Computed values

When URhSn (P-62m, No. 189) is calculated with r2SCAN meta-GGA, the N(E_F) including spin-orbit coupling is 0.96 per eV per atom.